Simulation summary

- Y2Rh5As2 in P4/mmm: DFT (r2SCAN) g(EF) 0.46 per eV per atom
- ScTa2Ir9 in P4/mmm: DFT (r2SCAN) g(EF) 0.52 per eV per atom
- Ba3Pd3Sn in Cmcm: DFT (r2SCAN) g(EF) 0.60 per eV per atom
- YHf2Zr3N6 in C2/m: DFT (r2SCAN) g(EF) 0.30 per eV per atom